First-principles data

Li2Ti2CO2 (space group P-3m1, #164) | r2SCAN | conventional cell volume (Z = 1) 64.19 Å³ | volume per atom 9.170 Å³
SrCaBi4O8 (space group Cm) | rVV10 | cell volume V 503.0 Å³ | number of formula units Z 2
Ta3Ir3Cu4 (space group P3m1) | PBEsol | cell volume (Z = 1) 143.4 Å³
Rb4BeP2 (space group R-3m, #166) | r2SCAN | unit-cell volume (hexagonal axes) 761.5 Å³ | number of formula units Z 3
hcp Li (space group P63/mmc) | vdW-DF-C09 | unit cell volume (2 atoms) 40.70 Å³
RuRhAl2 (space group Fm-3m, #225) | PBEsol | volume of the unit cell 209.6 Å³ | number of formula units Z 4
NaAlF4 (sodium tetrafluoroaluminate) (space group Cmcm, #63) | r2SCAN | unit cell volume 280.3 Å³ | number of atoms in the cell 24 | volume per atom 11.68 Å³
Ta2MnFeRu4 (space group I4/mmm) | PBEsol | cell volume (16 atoms) 227.0 Å³
Mg4Co4Ge4H (space group P-42m, #111) | r2SCAN | unit cell volume 184.7 Å³ | number of atoms in the cell 13 | volume per atom 14.21 Å³
NaLiSc2Te4 (space group I-4, #82) | r²SCAN+D3(BJ) | unit cell volume 567.6 Å³ | number of formula units Z 2 | volume per atom 35.48 Å³
PdP2Br2 (space group P21/c, #14) | r2SCAN | unit cell volume (10 atoms) 263.6 Å³
ordered CoGe0.25Si0.75 (space group R3, #146) | SCAN | volume of the conventional unit cell (hexagonal axes, 24 atoms) 258.2 Å³